DFT results

Formula	Case	Method	Calculated band gap [eV]	experiment
ZnO	uniaxially strained by -1% along [1-100]	HISS	3.5	unstrained ZnO (adamantine, P63mc): band gap = 3.3 eV (300 K)